Compound  Space group  Case  Functional  Mixing energy [meV/atom]  Interaction parameter Ω [eV per shared site]  Mass density [g/cc]  Deviation from Vegard's law, (V − V_Vegard)/V_Vegard [%]
W0.75Cr0.25  Im-3m  statistically disordered mixed crystal  r²SCAN  129.5  0.691  16.65  -0.6
Bi2Te1.867Se1.133  R-3m  statistically disordered mixed crystal  r²SCAN+rVV10  12.5  0.089  7.52  0.7
Ca2Ga1.286Al0.714O5  Ima2  statistically disordered mixed crystal  r²SCAN  1.9  0.037  4.21  0.0
(V0.375In0.625)2O3  C2/c  statistically disordered mixed crystal  r²SCAN+U  43.9  0.469  6.47  0.5